First-principles data

Ta₈Ir (I4/mmm, no. 139) by phonons alone in PBEsol, at 300 K, with spin-orbit coupling => intrinsic (phonon-limited) resistivity ρe-ph at T = 300 K with spin-orbit coupling (SOC) 21.82 μΩ cm, electron MFP at 300 K, SOC included 4.9 nm